| Crystal | Space group | Theory | Result |
|---|---|---|---|
| rhombohedral Co2MnNi3O8 | #166 | PBE+U | cell volume (hexagonal axes, 42 atoms) 431.8 Å³ |
| tetragonal MnFeSn4 | #97 | SevenNet-0 (machine-learned potential) | cell volume (12 atoms) 230.2 Å³; volume per atom 19.18 Å³ |
| Rb2MnCl4 | I4/mmm | PBE | cell volume (14 atoms) 422.7 Å³ |
| monoclinic Ag2YAsO4 | #10 | PBEsol | cell volume (Z = 1) 107.2 Å³; volume per atom 13.39 Å³ |
| orthorhombic Sc2ZrN | #71 | r2SCAN | cell volume 146.9 Å³; number of formula units Z 2; volume per atom 18.36 Å³ |
| orthorhombic ZnSnPAs | #24 | PET-MAD-S 1.6 (machine-learned potential) | cell volume (Z = 4) 383.3 Å³; volume per atom 23.96 Å³ |
| rhombohedral Li2Cu3Ga | #166 | PBEsol | cell volume (hexagonal axes, 18 atoms) 246.2 Å³ |
| tetragonal WPt5Al4 | #123 | PBEsol | cell volume 144.1 Å³; number of formula units Z 1; volume per atom 14.41 Å³ |
| monoclinic Ni5Sn | #12 | r2SCAN | cell volume 142.8 Å³; number of atoms in the cell 12 |
| monoclinic Li2HfSe3 | #12 | r2SCAN+rVV10 | cell volume (Z = 4) 483.8 Å³ |
| hexagonal PdAl2 | #189 | PBEsol | cell volume (9 atoms) 134.6 Å³; volume per atom 14.96 Å³ |
| monoclinic ZnMo2O5 | #9 | r2SCAN | cell volume 354.9 Å³; number of atoms in the cell 32 |